{"compound": "MgPo", "space_group": "F-43m, #216", "method": "r²SCAN+rVV10", "E_f [eV per atom]": -0.73}
{"compound": "PtZnO3", "space_group": "R-3, #148", "method": "r2SCAN meta-GGA", "E_f [eV per atom]": -1.01}
{"compound": "Mg3K2SiAs4", "space_group": "C222, #21", "method": "r²SCAN+rVV10", "E_f [eV per atom]": -0.67}
{"compound": "Tl4CsF5", "space_group": "I4/mmm, #139", "method": "GGA-PBE", "E_f [eV per atom]": -1.88}